Calculated properties

[r2SCAN+U] V5Sc2O8 (space group P2): unit-cell volume (15 atoms) = 161.5 Å³, volume per atom = 10.77 Å³
[DFT-PBEsol] Sn3CaSe2S2 (space group P4/mmm): volume of the conventional unit cell = 198.6 Å³, number of atoms in the cell = 8
[optB88-vdW] α-elemental nitrogen (space group Pa-3): cell volume = 157.3 Å³, number of atoms in the cell = 8
[PET-MAD-S 1.6 (machine-learned potential)] ordered Hf0.25Ti0.75Si (space group Pmmm): conventional cell volume = 121.7 Å³, number of atoms in the cell = 8
[DFT-HSE06] La2PtCu (space group Amm2): unit cell volume (8 atoms) = 205.0 Å³
[PET-MAD-S 1.6 (machine-learned potential)] ScAuAg (space group P4/mmm): cell volume V (6 atoms) = 111.0 Å³
[r2SCAN+rVV10] ordered CdTe0.75S0.25 (space group Cm): unit cell volume = 514.1 Å³, number of atoms in the cell = 16
[DFT-r2SCAN] FeLiSiO4 (space group Pna21): cell volume V = 462.6 Å³, number of atoms in the cell = 28, volume per atom = 16.52 Å³